Calculated properties

dicalcium nitride (Ca₂N) (R3̄m) by phonons alone in PBEsol, at 300 K -> mean free path of electrons at 300 K 29.7 nm
Sc4As3S (Cmmm) by phonons alone in PBEsol, at 300 K -> mean free path of electrons at 300 K 13.5 nm
Y₃Te₄ (Cmmm) by the Boltzmann equation for a metal (on r²SCAN's electron-phonon coupling, with PBEsol's spin-orbit correction) -> mean free path of electrons at 300 K 10.1 nm, phonon-limited resistivity at 300 K 33.11 μΩ cm, resistivity at 300 K of a square wire 8 nm wide in r2SCAN, with any correction for spin-orbit coupling 60.1 μΩ cm, Drude lifetime of the electrons at 300 K in r2SCAN, with any correction for spin-orbit coupling 14.1 fs, ratio of the highest to the lowest resistivity by direction in r2SCAN, with any correction for spin-orbit coupling 1.05, phonon-limited resistivity at 300 K along the best direction in r2SCAN, with any correction for spin-orbit coupling 32.29 μΩ cm